Calculated properties

formula	symmetry	functional	remark	result
alpha-NaFeO2-type SrHfN₂	-	HSE06 with spin–orbit coupling	-	intrinsic Saa(600 K) -235 μV/K; intrinsic Saa(900 K) -214 μV/K; undoped c-axis Seebeck coefficient at 600 K -689 μV/K; undoped c-axis Seebeck coefficient at 900 K -498 μV/K
barium silver tin selenide (BaAg₂SnSe₄)	I222	HSE06 with spin–orbit coupling	-	intrinsic Saa(600 K) -238 μV/K; intrinsic Saa(900 K) -135 μV/K; intrinsic Seebeck coefficient along the b axis at 600 K 109 μV/K; intrinsic Seebeck coefficient along the b axis at 900 K 150 μV/K; undoped c-axis Seebeck coefficient at 600 K -167 μV/K; undoped c-axis Seebeck coefficient at 900 K -92 μV/K
MgSb4Te7	P-3m1	r2SCAN with spin–orbit coupling	The undoped crystal's own electrons and holes change the coefficient by 10 μV/K or more up to 10¹⁸ per cm³ at 300 K, up to 10¹⁹ at 600 K and up to 10²⁰ at 900 K, and the second set's often at heavier doping and lower temperature too. Those values, of which some even have their sign reversed, hang on the gap, and on giving electrons and holes the same relaxation time. r2SCAN can close a real gap. HSE06 gives these bands a gap of 0.12 eV	intrinsic Seebeck coefficient at 300 K -23 μV/K
ordered Ag₂Te₀.₇₅Se₀.₂₅	P1	r2SCAN with spin–orbit coupling	The undoped crystal's own electrons and holes change the coefficient by 10 μV/K or more up to 10¹⁹ per cm³ at 600 K and up to 10²⁰ at 900 K, and the second set's often at heavier doping and lower temperature too. Those values, of which some even have their sign reversed, hang on the gap, and on giving electrons and holes the same relaxation time. r2SCAN usually makes a gap too narrow. HSE06 gives these bands a gap of 0.56 eV	Seebeck coefficient S of the undoped material at 300 K along the principal axis of lowest conductivity -18 μV/K; Seebeck coefficient S of the undoped material at 600 K along the principal axis of lowest conductivity -21 μV/K; Seebeck coefficient S of the undoped material at 900 K along the principal axis of lowest conductivity -26 μV/K
CuIn₃P₂S₂	P4̄m2	r2SCAN with spin–orbit coupling	The undoped crystal's own electrons and holes change the coefficient by 10 μV/K or more up to 10¹⁸ per cm³ at 300 K, up to 10¹⁹ at 600 K and up to 10²⁰ at 900 K, and the second set's often at heavier doping and lower temperature too. Those values, of which some even have their sign reversed, hang on the gap, and on giving electrons and holes the same relaxation time. r2SCAN usually makes a gap too narrow. HSE06 gives these bands a gap of 1.02 eV	intrinsic Seebeck coefficient at 300 K -386 μV/K; intrinsic Seebeck coefficient at 600 K -196 μV/K; intrinsic Seebeck coefficient at 900 K -146 μV/K
ordered Sn₀.₂₅Ge₀.₇₅Te	R3m	r2SCAN with spin–orbit coupling	The undoped crystal's own electrons and holes change the coefficient by 10 μV/K or more up to 10¹⁸ per cm³ at 300 K, up to 10¹⁹ at 600 K and up to 10¹⁹ at 900 K, and the second set's often at heavier doping and lower temperature too. Those values hang on the gap, and on giving electrons and holes the same relaxation time. r2SCAN usually makes a gap too narrow. HSE06 gives these bands a gap of 0.17 eV	intrinsic Saa(300 K) 109 μV/K; intrinsic Saa(600 K) 80 μV/K; intrinsic Saa(900 K) 92 μV/K; undoped c-axis Seebeck coefficient at 300 K -7 μV/K; undoped c-axis Seebeck coefficient at 600 K -49 μV/K; undoped c-axis Seebeck coefficient at 900 K -52 μV/K
InSbS	Cm	r2SCAN with spin–orbit coupling	The undoped crystal's own electrons and holes change the coefficient by 10 μV/K or more up to 10¹⁸ per cm³ at 900 K, and the second set's often at heavier doping and lower temperature too. Those values hang on the gap, and on giving electrons and holes the same relaxation time. r2SCAN usually makes a gap too narrow. HSE06 gives these bands a gap of 1.22 eV	intrinsic Seebeck coefficient at 600 K -282 μV/K; intrinsic Seebeck coefficient at 900 K -201 μV/K
silver fluoride (AgF)	P6₃/mmc	HSE06 with spin–orbit coupling	-	intrinsic Seebeck coefficient at 900 K -581 μV/K
KCdSb	P4/nmm	HSE06 with spin–orbit coupling	-	intrinsic Seebeck coefficient at 300 K -95 μV/K; intrinsic Seebeck coefficient at 600 K -83 μV/K; intrinsic Seebeck coefficient at 900 K -70 μV/K
AgHg2AlSe4	I-42m	HSE06 with spin–orbit coupling	-	intrinsic Seebeck coefficient at 600 K -620 μV/K; intrinsic Seebeck coefficient at 900 K -409 μV/K
PdB₂O₄	I4̄2d	r2SCAN with spin–orbit coupling	The undoped crystal's own electrons and holes change the coefficient by 10 μV/K or more up to 10¹⁹ per cm³ at 900 K, and the second set's often at heavier doping and lower temperature too. Those values hang on the gap, and on giving electrons and holes the same relaxation time. r2SCAN usually makes a gap too narrow. HSE06 gives these bands a gap of 2.92 eV; The holes are so heavy that they may hop rather than move in bands, which the calculation assumes	intrinsic Seebeck coefficient at 600 K -735 μV/K; intrinsic Seebeck coefficient at 900 K -551 μV/K
copper gallium tin selenide (CuGaSnSe₄)	I4̄	r2SCAN with spin–orbit coupling	The undoped crystal's own electrons and holes change the coefficient by 10 μV/K or more up to 10¹⁹ per cm³ at 900 K, and the second set's often at heavier doping and lower temperature too. Those values hang on the gap, and on giving electrons and holes the same relaxation time. r2SCAN usually makes a gap too narrow. HSE06 gives these bands a gap of 1.31 eV	intrinsic Seebeck coefficient at 600 K -411 μV/K; intrinsic Seebeck coefficient at 900 K -262 μV/K
BaAg₂GeSe₄	I222	r2SCAN with spin–orbit coupling	The undoped crystal's own electrons and holes change the coefficient by 10 μV/K or more up to 10¹⁸ per cm³ at 600 K and up to 10¹⁹ at 900 K, and the second set's often at heavier doping and lower temperature too. Those values hang on the gap, and on giving electrons and holes the same relaxation time. r2SCAN usually makes a gap too narrow. HSE06 gives these bands a gap of 0.93 eV	intrinsic Seebeck coefficient at 300 K 57 μV/K; intrinsic Seebeck coefficient at 600 K 15 μV/K; intrinsic Seebeck coefficient at 900 K 4 μV/K
strontium calcium telluride (SrCa₂Te₃)	Immm	r2SCAN with spin–orbit coupling	-	intrinsic Seebeck coefficient at 900 K -240 μV/K
rocksalt PbSe	Fm3̄m	HSE06 with spin–orbit coupling	-	intrinsic Seebeck coefficient at 300 K -6 μV/K; intrinsic Seebeck coefficient at 600 K -8 μV/K; intrinsic Seebeck coefficient at 900 K -5 μV/K
La2GeI2	P-3m1	HSE06 with spin–orbit coupling	-	intrinsic Seebeck coefficient at 300 K -597 μV/K; intrinsic Seebeck coefficient at 600 K -340 μV/K; intrinsic Seebeck coefficient at 900 K -240 μV/K
Ge₃TeSe₂	P3m1	r2SCAN with spin–orbit coupling	The undoped crystal's own electrons and holes change the coefficient by 10 μV/K or more up to 10¹⁸ per cm³ at 600 K and up to 10¹⁹ at 900 K, and the second set's often at heavier doping and lower temperature too. Those values, of which some even have their sign reversed, hang on the gap, and on giving electrons and holes the same relaxation time. r2SCAN usually makes a gap too narrow. HSE06 gives these bands a gap of 0.55 eV	intrinsic Seebeck coefficient at 600 K -106 μV/K; intrinsic Seebeck coefficient at 900 K -78 μV/K
intermetallic CsGa₇	R3̄m	HSE06 with spin–orbit coupling	-	intrinsic Saa(300 K) -30 μV/K; intrinsic Saa(600 K) -41 μV/K; intrinsic Saa(900 K) -44 μV/K; undoped c-axis Seebeck coefficient at 300 K -53 μV/K; undoped c-axis Seebeck coefficient at 600 K -95 μV/K; undoped c-axis Seebeck coefficient at 900 K -126 μV/K
inverse perovskite Sc₃AlC	-	r2SCAN with spin–orbit coupling	The undoped crystal's own electrons and holes change the coefficient by 10 μV/K or more up to 10²⁰ per cm³ at 300 K, up to 10²¹ at 600 K and up to 10²¹ at 900 K, and the second set's often at heavier doping and lower temperature too. Those values, of which some even have their sign reversed, hang on the overlap, and on giving electrons and holes the same relaxation time. r2SCAN can close a real gap. HSE06 gives these bands no gap	intrinsic Seebeck coefficient at 300 K -33 μV/K; intrinsic Seebeck coefficient at 600 K -31 μV/K; intrinsic Seebeck coefficient at 900 K -22 μV/K
lanthanum arsenide (LaAs₂)	P2₁/c	HSE06 with spin–orbit coupling	-	Seebeck coefficient α (undoped, direction of maximum σ, T = 300 K) -99 μV/K; Seebeck coefficient α (undoped, direction of maximum σ, T = 600 K) -45 μV/K; Seebeck coefficient α (undoped, direction of maximum σ, T = 900 K) -27 μV/K; intrinsic Seebeck coefficient along the second most conductive axis at 300 K 260 μV/K; intrinsic Seebeck coefficient along the second most conductive axis at 600 K 98 μV/K; intrinsic Seebeck coefficient along the second most conductive axis at 900 K 30 μV/K
Bi2Se3	C2/m	HSE06 with spin–orbit coupling	-	Seebeck coefficient α (undoped, direction of maximum σ, T = 300 K) -325 μV/K; Seebeck coefficient α (undoped, direction of maximum σ, T = 600 K) -406 μV/K; Seebeck coefficient α (undoped, direction of maximum σ, T = 900 K) -257 μV/K; intrinsic Seebeck coefficient along the second most conductive axis at 300 K -722 μV/K; intrinsic Seebeck coefficient along the second most conductive axis at 600 K -233 μV/K; intrinsic Seebeck coefficient along the second most conductive axis at 900 K -204 μV/K
Cs2PdI2Br4	I4/mmm	r2SCAN with spin–orbit coupling	The undoped crystal's own electrons and holes change the coefficient by 10 μV/K or more up to 10¹⁹ per cm³ at 600 K and up to 10²⁰ at 900 K, and the second set's often at heavier doping and lower temperature too. Those values, of which some even have their sign reversed, hang on the gap, and on giving electrons and holes the same relaxation time. r2SCAN usually makes a gap too narrow. HSE06 gives these bands a gap of 1.02 eV	intrinsic Seebeck coefficient at 300 K -633 μV/K; intrinsic Seebeck coefficient at 600 K -396 μV/K; intrinsic Seebeck coefficient at 900 K -313 μV/K
intermetallic PtHg₄	Im3̄m	HSE06 with spin–orbit coupling	-	intrinsic Seebeck coefficient at 300 K 18 μV/K; intrinsic Seebeck coefficient at 600 K 33 μV/K; intrinsic Seebeck coefficient at 900 K 41 μV/K
lanthanum copper tin selenide (LaCuSnSe₃)	P2₁/m	r2SCAN with spin–orbit coupling	The undoped crystal's own electrons and holes change the coefficient by 10 μV/K or more up to 10¹⁸ per cm³ at 900 K, and the second set's often at heavier doping and lower temperature too. Those values hang on the gap, and on giving electrons and holes the same relaxation time. r2SCAN usually makes a gap too narrow	Seebeck coefficient α (undoped, direction of maximum σ, T = 600 K) -270 μV/K; Seebeck coefficient α (undoped, direction of maximum σ, T = 900 K) -223 μV/K; intrinsic Seebeck coefficient along the second most conductive axis at 600 K -448 μV/K; intrinsic Seebeck coefficient along the second most conductive axis at 900 K -395 μV/K; Seebeck coefficient S of the undoped material at 600 K along the principal axis of lowest conductivity 377 μV/K; Seebeck coefficient S of the undoped material at 900 K along the principal axis of lowest conductivity 154 μV/K
indium aluminum phosphide (In₂AlP₃)	I4̄m2	r2SCAN with spin–orbit coupling	-	intrinsic Seebeck coefficient at 900 K -340 μV/K
BaSrGe	Pnma	HSE06 with spin–orbit coupling	-	intrinsic Saa(300 K) -253 μV/K; intrinsic Saa(600 K) -116 μV/K; intrinsic Saa(900 K) -90 μV/K; intrinsic Seebeck coefficient along the b axis at 600 K -25 μV/K; intrinsic Seebeck coefficient along the b axis at 900 K -58 μV/K
lanthanum copper silicide (LaCuSi)	P6₃/mmc	r2SCAN with spin–orbit coupling	The undoped crystal's own electrons and holes change the coefficient by 10 μV/K or more up to 10²¹ per cm³ at 300 K, up to 10²¹ at 600 K and up to 10²¹ at 900 K, and the second set's often at heavier doping and lower temperature too. Those values, of which some even have their sign reversed, hang on the overlap, and on giving electrons and holes the same relaxation time. r2SCAN can close a real gap. HSE06 gives these bands no gap	undoped c-axis Seebeck coefficient at 300 K -22 μV/K; undoped c-axis Seebeck coefficient at 900 K -56 μV/K
potassium copper zirconium selenide (KCuZrSe₃)	Cmcm	r2SCAN with spin–orbit coupling	The undoped crystal's own electrons and holes change the coefficient by 10 μV/K or more up to 10¹⁹ per cm³ at 600 K and up to 10¹⁹ at 900 K, and the second set's often at heavier doping and lower temperature too. Those values hang on the gap, and on giving electrons and holes the same relaxation time. r2SCAN usually makes a gap too narrow. HSE06 gives these bands a gap of 0.96 eV	undoped c-axis Seebeck coefficient at 300 K 814 μV/K; undoped c-axis Seebeck coefficient at 600 K 492 μV/K; undoped c-axis Seebeck coefficient at 900 K 376 μV/K
yttrium scandium nitride (YScN₂)	P4/mmm	HSE06 with spin–orbit coupling	-	intrinsic Saa(600 K) -312 μV/K; intrinsic Saa(900 K) -211 μV/K; undoped c-axis Seebeck coefficient at 600 K -294 μV/K; undoped c-axis Seebeck coefficient at 900 K -201 μV/K
Sr₂MgAsP	Cmc2₁	HSE06 with spin–orbit coupling	-	intrinsic Saa(900 K) -473 μV/K; undoped c-axis Seebeck coefficient at 900 K -465 μV/K
SeS	C2	r2SCAN with spin–orbit coupling	-	intrinsic Seebeck coefficient at 900 K -276 μV/K
strontium tin selenide (SrSn₃Se₄)	Pm	r2SCAN with spin–orbit coupling	The undoped crystal's own electrons and holes change the coefficient by 10 μV/K or more up to 10¹⁸ per cm³ at 900 K, and the second set's often at heavier doping and lower temperature too. Those values hang on the gap, and on giving electrons and holes the same relaxation time. r2SCAN usually makes a gap too narrow. HSE06 gives these bands a gap of 0.83 eV	Seebeck coefficient α (undoped, direction of maximum σ, T = 600 K) 55 μV/K; Seebeck coefficient α (undoped, direction of maximum σ, T = 900 K) 27 μV/K; intrinsic Seebeck coefficient along the second most conductive axis at 600 K 61 μV/K; Seebeck coefficient S of the undoped material at 600 K along the principal axis of lowest conductivity -620 μV/K; Seebeck coefficient S of the undoped material at 900 K along the principal axis of lowest conductivity -434 μV/K